First-principles data

r2SCAN run on LiNiSn (F-43m) finished: ρ = 5.94 g/cm3, energy above the lowest-energy combination of other phases = 183 meV atom⁻¹, cohesive energy E_c = 3.29 eV per atom, density of states at the Fermi level = 0.54 per eV per atom
HSE06 run on AgAs2Li5 (P-4m2) finished: theoretical smallest valence-to-conduction band separation at the same k-point = 1.60 eV, ρ = 4.10 g/cm3, energy above the lowest-energy combination of other phases = 25 meV atom⁻¹
PET-OMAD-S+D3(BJ) (machine-learned potential) run on MoSeTe (R3m), 2D sheet, 5 ML finished: cleaving energy = 1.11 J m⁻²
PBEsol run on CHfNZr (R3m), Zr-site Sn (SnZr), 1 in every 7 substituted finished: electronic density of states near the Fermi level (within about 0.4 eV) = 0.249 states/eV per atom
r2SCAN run on AlLiO8Si3 (C2) finished: ρ = 2.34 g/cm3, cohesive energy E_c = 6.19 eV per atom [experiment: AlLiO8Si3 (phase not stated): density 2.41 g/cm³]
PBE+D3(BJ)-ATM run on GaN4Sc3 (P4/mmm) finished: cell volume per atom = 10.9 Å3/atom
r2SCAN run on B2NP (P3m1), 4.5 GPa finished: cell volume per atom = 8.6 Å3/atom
GW (G₀W₀@LDA) run on GaN3Sc2 (P-3m1) finished: theoretical E_g (direct) = 3.158 eV